crystal; symmetry; theory; unit-cell volume (18 atoms) [Å³]
MgVAsO6; Cm, #8; PET-OMat-S (machine-learned potential); 238.1